| Crystal | Space group | Method | Result |
|---|---|---|---|
| Sc2MnFeO6 | R3 | PBE | unit cell volume (hexagonal axes) 327.0 Å³; number of atoms in the cell 30 |
| RbIn2ClBr2 | I4/mmm | r²SCAN+SOC | cell volume 437.0 Å³; number of atoms in the cell 12 |
| NiSc7Cr8Te8O48 | P-1, #2 | r²SCAN+U | cell volume 801.4 Å³; number of atoms in the cell 72 |
| MnFeAuAl3 | I4/mmm | PBEsol | unit cell volume 316.0 Å³; number of atoms in the cell 24 |
| Zr3TiTa16N24 | P312, #149 | r2SCAN | volume of the unit cell 492.4 Å³; number of formula units Z 1 |
| LaHgO6I | P312, #149 | rVV10 | volume of the conventional unit cell (Z = 1) 139.2 Å³ |
| ZnGeN2 | P3m1 | revPBE | unit cell volume (Z = 1) 48.79 Å³; volume per atom 12.20 Å³ |
| AlGa3P2AsSb | Pmm2, #25 | PET-MAD-S 1.6+D3(BJ) (machine-learned potential) | unit cell volume (8 atoms) 180.3 Å³ |
| VFeCoRh | Pmmm, #47 | PBEsol | conventional cell volume (4 atoms) 46.38 Å³ |
| Ba2La3Al2O9 | I4/mmm, #139 | r2SCAN | unit cell volume 451.5 Å³; number of formula units Z 2 |
| MgAu2 | I4/mmm, #139 | r²SCAN+rVV10 | cell volume (6 atoms) 103.7 Å³ |
| LaRhIn | P-62m, #189 | PBE | volume of the conventional unit cell (Z = 3) 212.5 Å³ |